Calculated properties

At the r²SCAN level, orthorhombic intermetallic ZrCo (space group Pnma) (remark: The state that began with all its spins parallel has lost its moments, and lies 24 meV per spin above this order in r2SCAN, which is far less than parallel spins do in the model. So its spins don't follow the model, and none of these values can be relied on) shows a Néel point of 194 K and a mean-field estimate of the ordering temperature of 256 K. At the r²SCAN level, monoclinic intermetallic ZnGa6Al (space group C2/m) shows a 400–700 nm absorption cross section per volume of a sphere in water in the small-particle limit of 3.9 μm²/μm³ and a 700–1350 nm absorption cross section per volume of a sphere in water in the small-particle limit of 1.1 μm²/μm³. According to r²SCAN, rhombohedral cobalt palladium germanide (CoPd5Ge3) (space group R3m) has a rigidity modulus of 48 GPa and a Young's modulus (Y) of 130 GPa. According to r²SCAN, Ca2C12HF (space group P-6m2) has a formation energy from the elements of -0.4 eV per atom.